Simulation summary

r²SCAN + spin-orbit coupling run on lead polonide (PbPo) in Fm3̄m, no. 225, holes (remark: The undoped crystal's own electrons and holes change the coefficient by 10 μV/K or more up to 10¹⁹ per cm³ at 300 K, up to 10²⁰ at 600 K and up to 10²⁰ at 900 K, and the second set's often at heavier doping and lower temperature too. Those values hang on the overlap, and on giving electrons and holes the same relaxation time. r2SCAN can close a real gap. HSE06 gives these bands no gap) finished: Seebeck coefficient at 300 K (doping 1e+18 per cm³) = 66 μV/K, Seebeck coefficient at 300 K (doping 1e+19 per cm³) = 89 μV/K, Seebeck coefficient at 300 K (doping 1e+20 per cm³) = 110 μV/K, Seebeck coefficient at 300 K (doping 1e+21 per cm³) = 32 μV/K
r²SCAN run on Sr2PdAg3Ga4 in P-4m2 finished: states at the Fermi level per eV per atom of its element (Sr 4d) = 0.56, states at the Fermi level per eV per atom of its element (Pd 4d) = 0.26, states at the Fermi level per eV per atom of its element (Ag 4d) = 0.079, states at the Fermi level per eV per atom of its element (Ga 4s) = 0.054, states at the Fermi level per eV per atom of its element (Ga 4p) = 0.70
r²SCAN run on Mn2RuGa in P4/mmm, at 8 GPa finished: change in volume = -4.654 %
r²SCAN run on Ga₂Rh₃Fe in P3̄m1, no. 164 finished: shear modulus = 70.7 GPa, Young's modulus = 191 GPa, Poisson ratio = 0.35, density = 10.4 g/cm³, hydrostatic bulk modulus = 216 GPa, universal anisotropy index = 1.3
r²SCAN+rVV10 run on MgCaRaP₂ in Cmc2₁, no. 36 finished: energy above hull = 0.0 meV/atom, cohesive energy = 3.77 eV/atom, density = 4.32 g/cm³, formation energy with spin-orbit coupling = -1.215 eV/atom
SG4 run on CuCa₈ in Fm3̄m, no. 225 finished: lowest optical phonon at the zone centre (negative if imaginary) = 66.56 cm⁻¹
r²SCAN+D3(BJ) run on C2H6N4Se2 in P21/c, at 1.5 GPa finished: hole mass (harmonic mean over directions) = 1.299 m_e
r²SCAN run on W₂ScAgO₈ in C2/c, no. 15, at 600 K finished: lattice thermal conductivity (a) = 2.0 W/(m K), lattice thermal conductivity (b) = 1.4 W/(m K), lattice thermal conductivity (c) = 2.9 W/(m K)